Compound	Space group	Theory	Result
CaPuO4	R-3m	SevenNet-l3i5 (machine-learned potential)	conventional cell volume (hexagonal axes) 232.3 Å³; number of formula units Z 3
BGaAl3As5	Imm2	GFN1-xTB (tight binding)	conventional cell volume 404.7 Å³; number of formula units Z 2
AuRbCl3	Pm-3m	r2SCAN+rVV10	conventional cell volume 129.7 Å³; number of atoms in the cell 5; volume per atom 25.93 Å³
GaCoFeSi	F-43m	PET-OMat-S (machine-learned potential)	conventional cell volume 179.8 Å³; number of formula units Z 4